formula; space group; case; method; remark; result; experiment
Bi2Cu4S5; R-3m; -; PBEsol+DMFT at 600 K with a fixed double counting, paramagnetic; -; "calculated paramagnetic-phase band gap from dynamical mean-field theory 0.0 eV; effective mass enhancement from dynamical mean-field theory 1.00"; -
Co3SnB; Pm-3m; -; r2SCAN+DMFT at 600 K with a fixed double counting, paramagnetic; -; calculated paramagnetic-phase band gap from dynamical mean-field theory 0.0 eV; -
FeNiAs; P4/nmm; double counting: fixed, bands: r2scan, kelvin: 600; r2SCAN+DMFT at 600 K with a fixed double counting, paramagnetic; -; "calculated paramagnetic-phase band gap from dynamical mean-field theory 0.0 eV; largest long-time local moment (z component, paramagnetic DMFT) 1.70 μ_B; maximum root-mean-square z component of the instantaneous local moment in DMFT 2.29 μ_B"; -
Y2Fe3Ru; R-3m; double counting: fixed, bands: r2scan, kelvin: 600; r2SCAN+DMFT at 600 K with a fixed double counting, paramagnetic; -; "calculated paramagnetic-phase band gap from dynamical mean-field theory 0.0 eV; largest long-time local moment (z component, paramagnetic DMFT) 1.13 μ_B; maximum root-mean-square z component of the instantaneous local moment in DMFT 2.08 μ_B"; -
chromium gallium carbide; R-3m; double counting: fixed, bands: r2scan, kelvin: 600; r2SCAN+DMFT at 600 K with a fixed double counting, paramagnetic; -; "calculated paramagnetic-phase band gap from dynamical mean-field theory 0.0 eV; largest long-time local moment (z component, paramagnetic DMFT) 0.70 μ_B; maximum root-mean-square z component of the instantaneous local moment in DMFT 2.10 μ_B"; Cr2GaC (Cr2AlC type, P63/mmc): band gap 0 eV (a metal, no gap)
LuVO3; Pnma; double counting: following, kelvin: 600; r2SCAN+DMFT at 600 K, paramagnetic; -; "calculated paramagnetic-phase band gap from dynamical mean-field theory 1.3 eV; largest long-time local moment (z component, paramagnetic DMFT) 1.92 μ_B; maximum root-mean-square z component of the instantaneous local moment in DMFT 2.12 μ_B"; -
ScCoGa4; Cmcm; double counting: fixed, bands: r2scan, kelvin: 600; r2SCAN+DMFT at 600 K with a fixed double counting, paramagnetic; -; "calculated paramagnetic-phase band gap from dynamical mean-field theory 0.0 eV; effective mass enhancement from dynamical mean-field theory 1.14"; -
ZrFe4P2; P42/mnm; double counting: fixed, kelvin: 600; r2SCAN+DMFT at 600 K with a fixed double counting, paramagnetic; -; calculated paramagnetic-phase band gap from dynamical mean-field theory 0.0 eV; -
Fe8CoRuRh6; Pm-3m; double counting: fixed, bands: r2scan, kelvin: 600; r2SCAN+DMFT at 600 K with a fixed double counting, paramagnetic; -; "calculated paramagnetic-phase band gap from dynamical mean-field theory 0.0 eV; largest long-time local moment (z component, paramagnetic DMFT) 2.70 μ_B; maximum root-mean-square z component of the instantaneous local moment in DMFT 2.90 μ_B"; -
Dy3Co3Cu; Cmcm; -; r2SCAN+DMFT at 600 K with a fixed double counting, paramagnetic; "4f levels left out; 4f moments left out"; "calculated paramagnetic-phase band gap from dynamical mean-field theory 0.0 eV; effective mass enhancement from dynamical mean-field theory 1.50; Sommerfeld coefficient γ per formula unit from DMFT 34.8 mJ/(mol K²); maximum root-mean-square z component of the instantaneous local moment in DMFT 1.43 μ_B; largest long-time local moment (z component, paramagnetic DMFT) 0.38 μ_B"; -
HfMoCo5ZnGa2; C2/m; double counting: fixed, bands: pbesol, kelvin: 600; PBEsol+DMFT at 600 K with a fixed double counting, paramagnetic; -; "calculated paramagnetic-phase band gap from dynamical mean-field theory 0.0 eV; effective mass enhancement from dynamical mean-field theory 1.72; Sommerfeld coefficient γ per formula unit from DMFT 48.1 mJ/(mol K²); largest long-time local moment (z component, paramagnetic DMFT) 0.42 μ_B; maximum root-mean-square z component of the instantaneous local moment in DMFT 1.73 μ_B"; -
ScNbFe3Ge; P63mc; double counting: fixed, bands: pbesol, kelvin: 600; PBEsol+DMFT at 600 K with a fixed double counting, paramagnetic; -; "calculated paramagnetic-phase band gap from dynamical mean-field theory 0.0 eV; effective mass enhancement from dynamical mean-field theory 2.64; Sommerfeld coefficient γ per formula unit from DMFT 99.3 mJ/(mol K²); largest long-time local moment (z component, paramagnetic DMFT) 1.10 μ_B; maximum root-mean-square z component of the instantaneous local moment in DMFT 2.05 μ_B"; -
Ho6CoPb2; P-62m; -; r2SCAN+DMFT at 600 K with a fixed double counting, paramagnetic; "4f levels left out; 4f moments left out"; "calculated paramagnetic-phase band gap from dynamical mean-field theory 0.0 eV; effective mass enhancement from dynamical mean-field theory 1.00; Sommerfeld coefficient γ per formula unit from DMFT 19.5 mJ/(mol K²); maximum root-mean-square z component of the instantaneous local moment in DMFT 1.43 μ_B; largest long-time local moment (z component, paramagnetic DMFT) 0.10 μ_B"; -
Ni2Pd3; R-3m; -; r2SCAN+DMFT at 600 K with a fixed double counting, paramagnetic; -; "calculated paramagnetic-phase band gap from dynamical mean-field theory 0.0 eV; maximum root-mean-square z component of the instantaneous local moment in DMFT 1.05 μ_B; largest long-time local moment (z component, paramagnetic DMFT) 0.70 μ_B"; -
HfFe6Ga6; Immm; -; PBEsol+DMFT at 600 K with a fixed double counting, paramagnetic; -; "calculated paramagnetic-phase band gap from dynamical mean-field theory 0.0 eV; effective mass enhancement from dynamical mean-field theory 3.83; Sommerfeld coefficient γ per formula unit from DMFT 265.8 mJ/(mol K²); maximum root-mean-square z component of the instantaneous local moment in DMFT 2.17 μ_B; largest long-time local moment (z component, paramagnetic DMFT) 1.47 μ_B"; -
L12 Fe3Ge; -; double counting: fixed, bands: r2scan, kelvin: 600; r2SCAN+DMFT at 600 K with a fixed double counting, paramagnetic; -; "calculated paramagnetic-phase band gap from dynamical mean-field theory 0.0 eV; largest long-time local moment (z component, paramagnetic DMFT) 1.67 μ_B; maximum root-mean-square z component of the instantaneous local moment in DMFT 2.27 μ_B"; -